DFT results

According to r2SCAN, DyAl [Pbcm] has a cell volume (16 atoms) of 370.2 Å³ and a volume per atom of 23.14 Å³.
At the PBE+U level, Eu2Cd2SiP [Pmmn] shows a unit-cell volume (Z = 4) of 605.3 Å³.
According to HSE06, AuSn2Sb [R3m] has a volume of the unit cell (hexagonal axes) of 315.9 Å³, a number of atoms in the cell of 12 and a volume per atom of 26.32 Å³.
According to PBEsol, LaAu2ZnGa [F222] has a unit cell volume of 410.0 Å³ and a number of formula units Z of 4.
At the SevenNet-l3i5 (machine-learned potential) level, Bi [Fm-3m] shows a cell volume V (4 atoms) of 126.4 Å³ and a volume per atom of 31.60 Å³.
According to r2SCAN, SnSi5 [Imm2] has a volume of the conventional unit cell of 266.8 Å³ and a number of formula units Z of 2.
At the LDA level, Sc3Ru2Tl [P4/mmm] shows a volume of the conventional unit cell of 104.9 Å³, a number of atoms in the cell of 6 and a volume per atom of 17.49 Å³.
According to SevenNet-l3i5 (machine-learned potential), Cr5Al [Cmmm] has a cell volume V of 146.3 Å³ and a number of atoms in the cell of 12.
At the r²SCAN+rVV10 level, Sr3Ca4 [I4/mmm] shows a volume of the unit cell (Z = 2) of 669.8 Å³.
According to r2SCAN, LiSr4 [I4/mmm] has a conventional cell volume of 496.0 Å³ and a number of atoms in the cell of 10.
At the r2SCAN level, Mn14FeCo [P4/mmm] shows a unit cell volume (16 atoms) of 220.0 Å³.
At the rVV10 level, Zr3S5Te [P3m1] shows a unit-cell volume (Z = 1) of 219.4 Å³.
According to r2SCAN, Sr2OCl2 [Cmmm] has a conventional cell volume (10 atoms) of 240.6 Å³.
According to LDA, rocksalt PbTe [Fm-3m] has a unit cell volume (8 atoms) of 256.4 Å³ and a volume per atom of 32.06 Å³.
At the r2SCAN level, BeSnB2O5 [P21/c] shows a unit cell volume (Z = 4) of 387.4 Å³.
At the r2SCAN level, InGaTe3 [C2/m] shows a volume of the conventional unit cell of 638.3 Å³ and a number of formula units Z of 4.